compound & symmetry & case & functional & remark & surface energy [J/m^2] \\
\hline
orthorhombic titanium orthosilicate (TiSiO$_{4}$) & Cmmm, #65 & (010) facet, 6.3 Å film & rigid-ion Morse (force field) & - & 1.53 \\
tetragonal Hf$_{2}$Pt$_{2}$InSb & I$\bar{4}$2d, #122 & (110) facet, 8.9 Å film & DFT (r2SCAN) & - & 1.85 \\
monoclinic ordered Cs$_{2}$Te$_{1.5}$S$_{1.5}$ & P2$_{1}$, #4 & (201) facet & r2SCAN+rVV10 & - & 0.31 \\
LaAsTe & Pnma & (210) surface & r2SCAN+D4 & - & 0.78 \\
orthorhombic PbCrO(BO$_{3}$) & Pnma, #62 & (100) facet, terminated by O (out of 3 O) over B, 2 O (out of 3 O) and O & r2SCAN+U & - & 1.26 \\
tetragonal Ca$_{2}$SnS$_{4}$ & P$\bar{4}$, #81 & (101) facet & r2SCAN+rVV10 & - & 0.65 \\
low-temperature Mn$_{4}$Al$_{11}$ & - & (001) facet & DFT (r2SCAN) & - & 1.36 \\
hexagonal Fe$_{6}$BeSi & P$\bar{6}$m2, #187 & (0001) facet & DFT (r2SCAN) & - & 2.16 \\
hexagonal Mo$_{4}$N$_{3}$H & P6$_{3}$/mmc, #194 & (30$\bar{3}$1) facet & DFT (PBEsol) & - & 2.33 \\
tetragonal Ti$_{4}$NiAg & P4/mmm, #123 & (110) facet, no spin & DFT (r2SCAN) & - & 2.08 \\
hexagonal Y$_{2}$ZrBi$_{2}$Se & P6$_{3}$/mmc, #194 & (10$\bar{1}$6) facet & DFT (r2SCAN) & - & 0.91 \\
AlRh2S4 & C2/m & (22-1) surface & r2SCAN+rVV10 & - & 0.96 \\
orthorhombic zinc tin nitride & Pna2$_{1}$, #33 & (110) facet & DFT (r2SCAN) & may be polar & 1.60 \\
tetragonal Pd$_{3}$Pt$_{2}$ & I4/mmm, #139 & (105) facet & DFT (r2SCAN) & - & 1.61 \\
triclinic CaSnGeO$_{5}$ & P$\bar{1}$, #2 & (110) facet & DFT (r2SCAN) & - & 0.86 \\
orthorhombic AgSn$_{2}$P$_{3}$ & Cmc2$_{1}$, #36 & (100) facet & r2SCAN+rVV10 & - & 0.80 \\
L21 Pd$_{2}$ZrIn & - & (111) facet, terminated by half a layer of In over Pd & DFT (r2SCAN) & - & 1.56 \\
ZnGeN2 & P21/c & (210) surface, ending in N over GeN (out of ZnGeN2), Zn (out of ZnGe), Ge (out of ZnGe), ZnN (out of ZnGeN2) and N & DFT (r2SCAN) & - & 1.47 \\
BaLa3GeN2 & Cmcm & (021) surface & DFT (r2SCAN) & - & 0.66 \\
tetragonal Ti$_{2}$Al$_{3}$ & I4/mmm, #139 & (100) facet, 4.2 Å film & hybrid DFT (HSE06) & doubtful: it includes the strain energy of another functional's geometry & 1.68 \\
Ca2Pt7ZnP3 & I-4m2 & (118) surface & DFT (r2SCAN) & - & 1.30 \\
Zn2TeS & Cm & (30-1) surface & r2SCAN+rVV10 & - & 0.54 \\
Mg2HgCdS4 & P-42m & (101) surface & DFT (r2SCAN) & - & 0.51 \\
Lu$_{2}$Mo$_{4}$Ga$_{3}$C$_{3}$ i-MAX phase & - & (010) facet & DFT (r2SCAN) & - & 1.96 \\
tetragonal Fe$_{3}$Zn$_{5}$ & P4/mmm, #123 & (001) facet & DFT (r2SCAN) & perhaps lowered by a distortion & 0.99 \\
tetragonal Sr$_{3}$Cl$_{2}$F$_{4}$ & I4/mmm, #139 & (001) facet & r2SCAN+rVV10 & - & 0.33 \\
tetragonal RhAg$_{2}$Zn$_{5}$ & I4/mmm, #139 & (100) facet, 3.9 Å film & hybrid DFT (HSE06) & doubtful: it includes the strain energy of another functional's geometry & 1.00 \\
tetragonal lanthanum vanadate & - & (310) facet & DFT (r2SCAN) & - & 0.66 \\
tetragonal Hf$_{5}$TaGe$_{4}$ & P4/m, #83 & (100) facet & DFT (r2SCAN) & - & 1.97 \\
monoclinic Ba$_{2}$ZnO$_{3}$ & C2/c, #15 & (10$\bar{1}$) facet, terminated by BaZn over BaO$_{2}$ & DFT (r2SCAN) & - & 0.63 \\
monoclinic Y$_{4}$Co$_{4}$Ga & C2/m, #12 & (010) facet, 4.0 Å film & MACE-MPA-0 (machine-learned potential) & - & 1.09 \\
tetragonal Ba$_{3}$GeO$_{5}$ & P4/ncc, #130 & (001) facet, terminated by half a layer of Ba over O & DFT (r2SCAN) & - & 1.05 \\